DFT results

- vanadium trifluoride oxide (VOF3) (P1, No. 1): r2SCAN+rVV10 rigid-layer exfoliation energy 21.4 meV/Å^2, repeat distance per layer in the bulk 3.92 Å, closest interlayer contact distance 2.77 Å